* PdNi5V2 (space group I4/mmm): r2SCAN+rVV10 cell volume (16 atoms) 184.4 Å³
* CdBe2As2 (space group P-3m1): r2SCAN meta-GGA cell volume 84.20 Å³, number of formula units Z 1, volume per atom 16.84 Å³
* Bi2HgSn2 (space group P-1): DFT (PBEsol) cell volume (Z = 1) 141.3 Å³
* PaH2 (space group I4/mmm): r2SCAN meta-GGA cell volume (6 atoms) 68.10 Å³, volume per atom 11.35 Å³
* BeNbB4 (space group Cmmm): r2SCAN meta-GGA cell volume (24 atoms) 195.1 Å³
* B1 AlN: HSE06 hybrid DFT cell volume (8 atoms) 65.48 Å³
* Pd5AgTe (space group P4/mmm): optB88-vdW cell volume 126.2 Å³, number of atoms in the cell 7
* RuPb2O6 (space group P4_2/mnm): r2SCAN meta-GGA cell volume 234.2 Å³, number of formula units Z 2, volume per atom 13.01 Å³
* Ta4C2N (space group R-3m): r2SCAN meta-GGA cell volume (hexagonal axes, Z = 3) 256.4 Å³
* PdTe2 (space group P-3m1): r2SCAN meta-GGA cell volume 75.18 Å³, number of formula units Z 1, volume per atom 25.06 Å³
* Sr3In2As4 (space group C2/m): CAM-B3LYP cell volume (18 atoms) 564.7 Å³
* Pd5Mg (space group Cmmm): PET-OMat-S (machine-learned potential) cell volume (Z = 2) 186.0 Å³, volume per atom 15.50 Å³
* WOCl4 (space group I4): rVV10 cell volume 277.1 Å³, number of atoms in the cell 12, volume per atom 23.09 Å³
* In4SSeTe4 (space group Cm): rVV10 cell volume 604.9 Å³, number of atoms in the cell 20
* MnCuSr2O3Se (space group P4/nmm): r2SCAN meta-GGA cell volume (16 atoms) 246.7 Å³, volume per atom 15.42 Å³
* Ta2ZrC3 (space group P-3m1): revTPSS cell volume 69.42 Å³, number of formula units Z 1
* Sn2Cu2YCa (space group P-3m1): AM05 cell volume (6 atoms) 130.4 Å³
* CsZr4Ga2Sn2 (space group Cmmm): r2SCAN meta-GGA cell volume (Z = 2) 459.2 Å³
* chalcopyrite CuAlSe2 (space group I-42d): SevenNet-0 (machine-learned potential) cell volume 355.8 Å³, number of atoms in the cell 16, volume per atom 22.24 Å³
* Sn6Co6Mg (space group P6/mmm): MACE-MPA-0 (machine-learned potential) cell volume (Z = 1) 211.2 Å³
* α-cristobalite SiO2: non-SCC DFTB (tight binding) cell volume (Z = 4) 162.2 Å³
* OsVTa (space group P3m1): r2SCAN meta-GGA cell volume 90.18 Å³, number of formula units Z 2
* SrAl2ThO6 (space group Cmcm): r2SCAN meta-GGA cell volume (Z = 4) 430.8 Å³
* LiBa (space group Pm-3m): DFT (PBEsol) cell volume 81.87 Å³, number of formula units Z 1